Simulation summary

Cu2InGaTe4 [I-4]; DFT-LDA; cell volume: 445.0 Å³; number of formula units Z: 2; volume per atom: 27.81 Å³
Th2Be [I4/mcm]; DFT (r2SCAN); unit cell volume: 298.8 Å³; number of atoms in the cell: 12
BaAu2Ge2 [I4/mmm]; DFT-LDA; unit cell volume: 215.7 Å³; number of atoms in the cell: 10; volume per atom: 21.57 Å³
Cd3BeTe4 [P-43m]; r2SCAN+rVV10; volume of the conventional unit cell: 249.3 Å³; number of atoms in the cell: 8
Ni2Si [Pnma]; DFT (PBEsol); unit cell volume (Z = 4): 127.3 Å³; volume per atom: 10.61 Å³
ZrTa2C3 [P-3m1]; DFT (PBEsol); cell volume V: 68.76 Å³; number of atoms in the cell: 6
Eu2Ta2O7Cl2 [C2/m]; DFT (r2SCAN); volume of the conventional unit cell: 376.2 Å³; number of atoms in the cell: 26
Mg3CuZn2CdSi2 [Amm2]; PET-MAD-S 1.6 (machine-learned potential); conventional cell volume: 307.2 Å³; number of formula units Z: 2
LaAgO2 [P-6m2]; PET-OMat-S (machine-learned potential); unit cell volume: 73.60 Å³; number of formula units Z: 1
In2SbAs [P-4m2]; r2SCAN+rVV10; cell volume: 125.3 Å³; number of atoms in the cell: 4
Ca2LaTaN4 [I-4m2]; PET-OMat-S (machine-learned potential); unit cell volume (16 atoms): 232.7 Å³
Li4NH [P3m1]; DFT (r2SCAN); volume of the conventional unit cell (Z = 2): 132.1 Å³
SrPb3Se4 [Cmmm]; PET-MAD-S 1.6 (machine-learned potential); volume of the conventional unit cell: 478.5 Å³; number of atoms in the cell: 16; volume per atom: 29.91 Å³
AlSbSiS [P3m1]; r2SCAN+rVV10; cell volume V: 102.3 Å³; number of formula units Z: 1
LaCrZnAl3 [Pmma]; DFT (PBE); cell volume: 230.3 Å³; number of formula units Z: 2
SiSn [I-4m2]; LAK; unit cell volume: 88.42 Å³; number of formula units Z: 2